Calculated properties

Q: What does r2SCAN give for GaAs, doped with 10^17.4 cm⁻³ Be and 10^17.5 cm⁻³ O, grown at 600 °C with anion share 0.5 (remark: in holes, at the solubility limit)?
A: The log10 of the doping limit per cm³ is 9.771.

Q: What does r2SCAN+rVV10 give for Sn2P2Se6 in Pc, no. 7?
A: The formation energy is -0.30 eV/atom.

Experiment gives HfO2 (phase not stated) a surface electron affinity of 2.7 eV.
Task: estimate the rSCAN result for the (100) surface of HfO2 in P42/nmc (10.7 Å film).
Answer: surface electron affinity 1.76 eV

Experiment gives SrS (NaCl structure, Fm-3m) at ambient pressure a smallest direct gap of 4.83 eV (2 K, at X).
Q: What does GW (G0W0 from PBE) give for rock-salt SrS in Fm-3m, no. 225 (at 2 gigapascals)?
A: The calculated smallest direct gap is 4.297 eV.

Q: What does r²SCAN give for Li2MnScO4 in P-1, no. 2?
A: The density is 3.92 g/cm³, the energy above competing phases is 119 meV/atom and the cohesive energy is 5.32 eV/atom.

Task: estimate the a learned potential, quasi-harmonic to first order, on a structure that the potential relaxed and DFT didn't result for NaPdTlIn3 in Pmma.
Answer: mean linear thermal expansion at 300 K by a learned potential 21.7 10⁻⁶/K, mean Grüneisen parameter at 300 K by a learned potential 1.85, thermal pressure coefficient at 300 K by a learned potential 3.24 MPa/K, thermal expansion along a at 300 K by a learned potential 24.9 10⁻⁶/K, thermal expansion along b at 300 K by a learned potential 21.6 10⁻⁶/K and thermal expansion along c at 300 K by a learned potential 18.7 10⁻⁶/K

Task: estimate the GGA-PBE result for Li3Bi in I4/m.
Answer: calculated least direct gap 0.43 eV

Q: What does r²SCAN give for CaCd(CO3)2 in R32, no. 155?
A: The density is 3.75 g/cm³, the energy above competing phases is 26 meV/atom and the cohesive energy is 5.49 eV/atom.